DFT results

Q: What does r2SCAN meta-GGA give for trigonal YScCu2Ge2 in P-3m1?
A: The ε2^inter(3 eV) is 9.5 and the ε2^inter(5 eV) is 10.

Task: estimate the r2SCAN meta-GGA result for tetragonal Mg2Ni3Al2 in I4/mmm.
Answer: D_calc 4.80 g/cm³, energy above the convex hull of competing phases 16 meV/atom, cohesive energy Ec 3.95 eV/atom and density of states at the Fermi energy 0.43 per eV per atom